compound  symmetry  method  lowest principal piezoelectric d coefficient (E ∥ polar axis) [pC/N]  highest piezoelectric coupling k² for thickness-shear vibration [%]  largest transverse piezoelectric stress coefficient e31,f of a film clamped in plane [C/m2]  max. harvester FoM e31,f²/ε [GPa]
wurtzite ZnO  P63mc  DFT-PBEsol  -6.0  13.1  1.30  16.2